Calculations on V2PmPrO8 (space group I-4m2, No. 119) with DFT (r2SCAN) yield a unit cell volume of 349.2 Å³, a number of formula units Z of 2 and a volume per atom of 14.55 Å³.
With DFT (r2SCAN), we obtain for gallium phosphide (GaP) a conventional cell volume (Z = 4) of 161.7 Å³.
Calculations on HgMgS2 (space group P3m1, No. 156) with SCAN+rVV10 yield a cell volume (4 atoms) of 95.50 Å³.
Calculations on AuCsFr2F6 (space group Fm-3m, No. 225) with PET-MAD-S 1.6 (machine-learned potential) yield a unit cell volume (Z = 4) of 927.3 Å³.
With DFT (r2SCAN), we obtain for Ti5HfMg3O3N6 (space group I4mm, No. 107) a unit-cell volume (36 atoms) of 352.1 Å³ and a volume per atom of 9.780 Å³.
With MACE-MPA-0 (machine-learned potential), we obtain for CuSc3S3Te2 (space group P-62m, No. 189) a cell volume (Z = 1) of 298.8 Å³.
Calculations on Ti2ZrHfO8 (space group C222, No. 21) with PET-MAD-S 1.6 (machine-learned potential) yield a unit-cell volume of 306.7 Å³, a number of atoms in the cell of 24 and a volume per atom of 12.78 Å³.
With PET-MAD-S 1.6 (machine-learned potential), we obtain for Ba2Cu2AsSbF2 (space group P4mm) (remark: doubtful: it relaxed to a cell whose proportions differ from the given one's by over 8%) a unit-cell volume (8 atoms) of 174.0 Å³.
With DFT (PBE), we obtain for Zr8CN7 (space group C2/m) a cell volume (Z = 2) of 391.9 Å³.
With DFT (r2SCAN), we obtain for Ga3AlPt10Y2 (space group Amm2, No. 38) a unit-cell volume of 510.3 Å³ and a number of atoms in the cell of 32.
With r²SCAN+U, we obtain for UEuLiF8 (space group I-4, No. 82) a cell volume V of 313.5 Å³ and a number of atoms in the cell of 22.
Calculations on Hf3ZrNb8 (space group R3m) with DFT (r2SCAN) yield a cell volume V (hexagonal axes) of 716.0 Å³ and a number of formula units Z of 3.
Calculations on CSi3 (space group Cm) with HISS yield a unit cell volume of 229.1 Å³ and a number of atoms in the cell of 16.
Calculations on Mo5W (space group C2/m, No. 12) with EAM (force field) yield a unit cell volume of 188.5 Å³ and a number of formula units Z of 2.
With DFT (r2SCAN), we obtain for Li2RbCsBr4 (space group Imm2, No. 44) a unit cell volume of 527.0 Å³ and a number of formula units Z of 2.
Calculations on Pt4Ta4Si3Ge (space group Cm, No. 8) with r²SCAN+SOC yield a volume of the conventional unit cell of 373.9 Å³ and a number of formula units Z of 2.